Simulation summary

Formula, Space group, Method, Result
SrIrGe2Si, I4mm, DFT (r2SCAN), Ir 5d PDOS per atom integrated over occupied states 8.2; centroid of the occupied Ir 5d PDOS (EF = 0) -3.11 eV; Ge 4s PDOS per atom integrated over occupied states 1.5; centroid of the occupied Ge 4s PDOS (EF = 0) -8.44 eV; Ge 4p PDOS per atom integrated over occupied states 2.8; centroid of the occupied Ge 4p PDOS (EF = 0) -3.44 eV
hexagonal EuZnGe, P6₃/mmc, DFT (r2SCAN), Eu 5d PDOS per atom integrated over occupied states 1.7; centroid of the occupied Eu 5d PDOS (EF = 0) -2.96 eV; Eu 4f PDOS per atom integrated over occupied states 6.8; centroid of the occupied Eu 4f PDOS (EF = 0) -0.32 eV; Zn 3d PDOS per atom integrated over occupied states 9.9; centroid of the occupied Zn 3d PDOS (EF = 0) -7.56 eV
monoclinic Rb₂Mn₂USe₆, C2/m, r²SCAN+rVV10, Rb 4p PDOS per atom integrated over occupied states 6.0; centroid of the occupied Rb 4p PDOS (EF = 0) -11.54 eV; Mn 3d PDOS per atom integrated over occupied states 5.3; centroid of the occupied Mn 3d PDOS (EF = 0) -3.30 eV; U 6d PDOS per atom integrated over occupied states 2.6; U 5f PDOS per atom integrated over occupied states 2.9
Cu2HgGeTe3S, Cm, r²SCAN+rVV10, Cu 3d PDOS per atom integrated over occupied states 9.8; centroid of the occupied Cu 3d PDOS (EF = 0) -2.43 eV; Hg 5d PDOS per atom integrated over occupied states 10; centroid of the occupied Hg 5d PDOS (EF = 0) -7.46 eV; Ge 4s PDOS per atom integrated over occupied states 1.4; centroid of the occupied Ge 4s PDOS (EF = 0) -9.83 eV